Simulation summary

compound  symmetry  theory  result
V8BaO21  P-1, #2  r2SCAN  distance to the convex hull 9 meV atom⁻¹; E_coh per atom 5.88 eV/atom; ρ_calc 3.67 g/cm^3
PuThCa2N4  P2/m, #10  r2SCAN  distance to the convex hull 20 meV atom⁻¹; E_coh per atom 5.59 eV/atom; ρ_calc 7.95 g/cm^3; energy of formation including the spin-orbit interaction -1.549 eV/atom
AgNaCsH3  P21/m, #11  r2SCAN  distance to the convex hull 67 meV atom⁻¹; E_coh per atom 2.06 eV/atom; ρ_calc 3.56 g/cm^3
GdSiTe3  R-3, #148  r2SCAN+rVV10  distance to the convex hull 2 meV atom⁻¹; E_coh per atom 4.19 eV/atom; ρ_calc 5.62 g/cm^3; energy of formation including the spin-orbit interaction -0.864 eV/atom
Fe3O2F4  C2, #5  r2SCAN+U  distance to the convex hull 36 meV atom⁻¹; ρ_calc 4.48 g/cm^3
Tl2YGaBr6  R3  r2SCAN+rVV10  distance to the convex hull 82 meV atom⁻¹; E_coh per atom 3.41 eV/atom; ρ_calc 5.04 g/cm^3; energy of formation including the spin-orbit interaction -1.279 eV/atom
BaRu2Xe5F22  Fmmm  r2SCAN  distance to the convex hull 0.0 meV atom⁻¹; E_coh per atom 2.69 eV/atom; ρ_calc 4.12 g/cm^3; energy of formation including the spin-orbit interaction -1.564 eV/atom
C3H4KN3OS3  P-1, #2  r2SCAN+rVV10  distance to the convex hull 79 meV atom⁻¹; E_coh per atom 4.39 eV/atom; ρ_calc 1.91 g/cm^3